According to DFT (r2SCAN), In5AuSr in P4/mmm, tetragonal has a G of 17.7 GPa, a modulus of elasticity in tension of 47.4 GPa, a Poisson coefficient of 0.34, a calculated density of 7.82 g/cc, a bulk modulus under hydrostatic loading of 48.8 GPa and an AU of 0.67.
At the DFT (r2SCAN) level, YSbO2S in P21/m shows an average atomic basin volume of yttrium from Bader analysis of 13.2 Å³, an average atomic basin volume of antimony from Bader analysis of 19.6 Å³, an average atomic basin volume of oxygen from Bader analysis of 13.2 Å³ and an average atomic basin volume of sulfur from Bader analysis of 30.0 Å³.
According to r2SCAN shifted to the HSE06 gap, RbRu(SO4)2 in C2/m has a calculated absorption onset relative to the band gap of 0.40 eV, a photon energy at which the direct absorption coefficient reaches 10 μm⁻¹ of 3.49 eV, a direct optical absorption coefficient α at λ = 589 nm of 0.00 per μm and a photovoltaic efficiency limit of a 0.5 μm film from direct optical transitions of 3.2 %.
At the DFT (r2SCAN) level, Rh7La3Ge2 in R-3m, rhombohedral shows a Vzz(Ge) of -9.16 ×10²¹ V/m², an asymmetry parameter η of the Ge EFG tensor of 0.00, a Ge NQCC (absolute value) of 43.4 MHz and a highest ν_NQR(Ge) of 7.24 MHz.
At the DFT (r2SCAN) level, Ba3In2O6 in I4/mmm (at 300 K) shows a cubic anharmonic force as a percentage of the harmonic force at classical thermal displacements of 18, a percentage of the inverse lifetime of heat-carrying phonons due to four-phonon collisions of 18 and a percentage of lattice thermal conductivity from wave-like tunnelling of 15.
According to r2SCAN+rVV10, kermesite (Sb2OS2) has an electron effective mass parallel to the layers of 2.9 m_0, a m*_DOS (electrons) of 1.6 m_0, a CB effective density of states at 300 K of 4.9e+19 cm⁻³, an energy separation to the next conduction band of 0.32 eV, an effective mass (holes) of 1.3 m_0 and an in-plane hole mass of 1.9 m_0.
According to DFT (r2SCAN), Al2Ga2As2O9 in Pbam, orthorhombic has a number of 4s electrons per gallium atom in filled states of 0.5, a Ga 4s-band center vs. VBM (occupied states) of -6.20 eV, a number of 4p electrons per gallium atom in filled states of 0.8, a Ga 4p-band center vs. VBM (occupied states) of -3.76 eV, a number of 3p electrons per aluminum atom in filled states of 0.7 and an Al 3p-band center vs. VBM (occupied states) of -4.35 eV.
According to DFT (r2SCAN), TcVNaS3 in P-1, triclinic has a distance to the convex hull of 74 meV per atom, a cohesive energy of 4.49 eV atom⁻¹ and a calculated density of 4.03 g/cc.
According to r2SCAN+U, CrLaSbO6 in Cc, monoclinic has a maximum phonon wavenumber of 731 1/cm, a highest LO phonon frequency at Γ of 731 1/cm, a mean phonon frequency of 371 1/cm, a θD (from mean phonon frequency) of 712 K, a largest frequency gap in the phonon band structure of 18 1/cm and an energy of zero-point lattice vibrations of 69.1 meV per atom.
At the DFT (r2SCAN) level, neutral v(Zn) in ZnIr9Ti2 in P4/mmm, tetragonal (Zn-rich) shows an unrelaxed defect formation energy of 2.44 eV and a ΔM_tot of 0.0 μ_B.
According to r2SCAN+rVV10, Hf2Se3S in P-3m1, trigonal (at a temperature of 600 K) has an a-axis lattice thermal conductivity of 4.8 W/m·K, a κL along b of 4.8 W/m·K and a κ_lat (c axis) of 1.1 W/m·K.
At the DFT (r2SCAN) level, the random-alloy phase of Cu0.375Ga0.625N in P63mc, hexagonal shows an enthalpy of mixing of 100.4 meV per atom, an interaction parameter of mixing Ω_mix of 0.857 eV per shared site, a total spin moment per atom of 0.09 μB/atom, a calculated density of 6.02 g/cc and a V/V_Vegard − 1 of 1.2 %.